r²SCAN+rVV10 run on NaTl4In3Br8 (space group R-3m) finished: absolute value of the nuclear quadrupole coupling constant of indium = 14.1 MHz, In NQR frequency ν_NQR (highest line) = 2.17 MHz
r²SCAN+rVV10 run on orthorhombic Ag2SnSiTe4 (space group Fmm2, #42) finished: heat of formation = -0.08 eV per atom
r²SCAN+U run on tetragonal VO(H2PO4)2 (space group P4/ncc, #130) finished: EFG tensor eigenvalue Vzz for V = 5.14 ×10²¹ V/m², EFG asymmetry (V) = 0.00, absolute value of the nuclear quadrupole coupling constant of vanadium = 6.46 MHz, V NQR frequency ν_NQR (highest line) = 1.38 MHz, EFG tensor eigenvalue Vzz for H = 3.69 ×10²¹ V/m², EFG asymmetry (H) = 0.08
r²SCAN+rVV10 run on triclinic CsAuBr6 (space group P-1, #2) finished: electron effective mass at 18° from the b axis = 0.71 m_0, electron m* at 17° relative to [10−1] = 1.4 m_0, electron m* at 32° relative to [111] = 11 m_0
r2SCAN run on tetragonal Mn10FeGe9N20 (space group I-4, #82) finished: elastic shear modulus = 72 GPa, elastic modulus = 189 GPa
r2SCAN run on Ta6ZnGa2Al3 (space group C2) finished: density of states within about 0.4 eV of the Fermi energy = 0.385 states/eV per atom, maximum zone-centre vibrational frequency of the computational cell = 381.4 cm-1, ΔE_mix vs. Amm2 Ta2ZnAl and Amm2 Ta2GaAl = -10.61 meV atom⁻¹
r²SCAN + SOC run on orthorhombic Hg2CdS3 (space group Cmc2_1, #36), electron carriers (remark: The undoped crystal's own electrons and holes change the coefficient by 10 μV/K or more up to 10¹⁸ per cm³ at 900 K, and the second set's often at heavier doping and lower temperature too. Those values hang on the gap, and on giving electrons and holes the same relaxation time. r2SCAN usually makes a gap too narrow. HSE06 gives these bands a gap of 1.02 eV) finished: highest power factor normalised by the relaxation time at room temperature = 0.94 ×10¹⁰ W/(m K² s), highest power factor normalised by the relaxation time at 600 K = 2.7 ×10¹⁰ W/(m K² s), highest power factor normalised by the relaxation time at 900 K = 5.0 ×10¹⁰ W/(m K² s)
r2SCAN run on hexagonal MnRhGe (space group P6_3/mmc, #194) finished: reflectivity (450 nm) = 45 %, reflectivity (550 nm) = 48 %, reflectivity (633 nm) = 51 %, reflectivity (650 nm) = 52 %
r2SCAN run on monoclinic W2Mo8Cr (space group C2/m, #12) finished: bulk modulus B0 = 257 GPa
HSE06 + SOC run on Y2Ti4O11 (space group C2/c), holes finished: thermopower at 600 K for a doping level of 1e+18 cm⁻³ = 803 μV K⁻¹, thermopower at 600 K for a doping level of 1e+19 cm⁻³ = 605 μV K⁻¹, thermopower at 600 K for a doping level of 1e+20 cm⁻³ = 407 μV K⁻¹, thermopower at 600 K for a doping level of 1e+21 cm⁻³ = 212 μV K⁻¹
r2SCAN run on orthorhombic Ca12MgAg5 (space group Immm, #71) finished: theoretical density = 3.01 g/cm3, formation energy with respect to competing phases = 18 meV atom⁻¹, cohesive energy (E_coh) = 2.47 eV per atom, DOS at the Fermi level = 0.84 per eV per atom
r²SCAN + SOC run on tetragonal ErBi2O4I (space group P4/mmm, #123), electron carriers finished: thermopower at 900 K for a doping level of 1e+18 cm⁻³ = -475 μV K⁻¹, thermopower at 900 K for a doping level of 1e+19 cm⁻³ = -280 μV K⁻¹, thermopower at 900 K for a doping level of 1e+20 cm⁻³ = -112 μV K⁻¹
HSE06 run on cubic EuGdRuH6 (space group F-43m, #216) finished: calculated VBM–CBM gap = 0.00 eV
r²SCAN+rVV10 run on tetragonal RaAgTeF (space group P4/nmm, #129) finished: mean Ag Bader volume = 21.9 Å³, mean Ra Bader volume = 28.8 Å³, mean Te Bader volume = 37.3 Å³, mean F Bader volume = 15.3 Å³
r2SCAN run on monoclinic Li2SrGeO2S2 (space group C2, #5) finished: EFG tensor eigenvalue Vzz for O = 8.89 ×10²¹ V/m², EFG asymmetry (O) = 0.16, absolute value of the nuclear quadrupole coupling constant of oxygen = 5.50 MHz, O NQR frequency ν_NQR (highest line) = 1.64 MHz, EFG tensor eigenvalue Vzz for S = 13.0 ×10²¹ V/m², EFG asymmetry (S) = 0.15
r²SCAN+rVV10 run on Ta2C(01-11) covered by LaCuO3(10-14) finished: interfacial work of separation = 5.47 J m⁻², closest atomic contact across the interface = 1.87 angstrom, Φ(LaCuO3) − Φ(Ta2C) = 1.27 eV
r2SCAN run on CaWO4 (space group I41/a) finished: average static dielectric constant = 10.4, mean energy ⟨ħω⟩ of the polar phonon modes = 59 meV, mean phonon frequency = 46 meV [experiment: static permittivity = 10 (ceramic, microwave frequency)]
r2SCAN run on rhombohedral InAl7As5P3 (space group R3m, #160) finished: lowest q = 0 optical phonon frequency ν_opt (minus sign if imaginary) = 34.75 cm-1
PET-OMat-S (machine-learned potential) run on orthorhombic Cu2SiSe3 (space group Imm2, #44) finished: heat of formation = -0.28 eV per atom
r²SCAN+DMFT at 600 K run on orthorhombic Sr2CuF6 (space group Cmce, #64) finished: share of the density of states projected onto magnetic ions at the poorer gap edge in dynamical mean-field theory (0 if there is no gap or a wide band sets it) = 67 %
PET-MAD-S 1.6+D3(BJ) (machine-learned potential) run on tetragonal Ba2SeF2 (space group I4/mmm, #139) finished: cell volume per atom = 24.1 Å³/atom
r2SCAN run on tetragonal tungsten bronze Ba3Ta5O15, (110)-oriented surface, a half-occupied layer of Ba termination above O finished: average surface stress (fxx + fyy)/2 (positive in tension) = 2.2 N/m
r²SCAN + SOC run on LaBr2F (space group P63/mmc) finished: hole-band spin splitting = 0.00 meV, coefficient α of the SOC-induced valence-band spin splitting = 0.00 eV Å, spin splitting of the conduction band = 0.00 meV, conduction-band spin-splitting constant α = 0.00 eV Å
r2SCAN run on monoclinic CoTi2WN5 (space group Cm, #8) finished: theoretical density = 7.14 g/cm3, cohesive energy (E_coh) = 6.07 eV per atom